Computed values

At the DFT-PBEsol level, SnGe in F-43m shows a cell volume (8 atoms) of 228.0 Å³. At the MACE-MPA-0 (machine-learned potential) level, AuBi2CuS4 in Pm shows a cell volume (8 atoms) of 187.6 Å³. At the DFT-r2SCAN level, C2MoN2Zr3 in P-6m2 shows a cell volume (8 atoms) of 93.84 Å³ and a volume per atom of 11.73 Å³. According to TPSSh, CdH6Sr2 in I4/mmm has a cell volume of 230.8 Å³ and a number of formula units Z of 2. At the DFT-r2SCAN level, Ba2SnTe3 in C2/c shows a cell volume of 986.5 Å³ and a number of formula units Z of 4. According to PET-OMat-S (machine-learned potential), Mo3W in R-3m has a cell volume (hexagonal axes) of 190.7 Å³ and a number of formula units Z of 3. At the DFT-PBEsol level, HfZrSbAs in P-3m1 shows a cell volume of 342.2 Å³ and a number of formula units Z of 4. At the PET-OMat-S (machine-learned potential) level, FeNTi3 in Cmcm shows a cell volume (Z = 4) of 254.1 Å³.